[r²SCAN] Nb2Ru (space group P-3m1, no. 164): formation energy per atom = -0.3 eV/atom
[r²SCAN+D4] HgP4 (space group P-3m1, no. 164): formation energy per atom = 0.0 eV/atom
[r²SCAN+U] La2CoSnO6 (space group P21/c, no. 14): formation energy per atom = -2.8 eV/atom
[r²SCAN+rVV10] K8CaPo6 (space group I-42m, no. 121): formation energy per atom = -1.1 eV/atom
[DFT-LDA] AgCu2Al (space group P4/mmm, no. 123) (remark: doubtful: it relaxed to a cell whose proportions differ from the given one's by over 8%): formation energy per atom = -0.1 eV/atom
[BEEF-vdW] Sc2RuIr (space group P4/mmm, no. 123): formation energy per atom = -0.8 eV/atom
[GGA-PBEsol] ZrBeSi (space group P63/mmc, no. 194): formation energy per atom = -0.8 eV/atom
[HSE] TaW4Mo (space group P-3m1, no. 164): formation energy per atom = -0.1 eV/atom
[B3LYP] scheelite-type PbWO4 (space group I41/a, no. 88): formation energy per atom = -2.1 eV/atom; vs measured: formation enthalpy = -1121 kJ/mol, or -1.936 eV/atom (tetragonal)
[r²SCAN+rVV10] SrCaTe2 (space group R-3m, no. 166): formation energy per atom = -2.0 eV/atom
[r²SCAN] NdAg2Ge2 (space group I4/mmm, no. 139): formation energy per atom = -0.5 eV/atom
[r²SCAN+D3(BJ)] HfSnS2Te2 (space group P3m1, no. 156): formation energy per atom = -0.8 eV/atom
[r²SCAN] Hf3.75Ti1.25Si4 (space group P41212), random alloy: formation energy per atom = -0.8 eV/atom
[r²SCAN] CePd2Al2 (space group P4/nmm, no. 129): formation energy per atom = -0.9 eV/atom
[r²SCAN+rVV10] Sr3SiO (space group Imma, no. 74): formation energy per atom = -1.5 eV/atom
[r²SCAN] CrFeRh2 (space group I4/mmm, no. 139): formation energy per atom = -0.2 eV/atom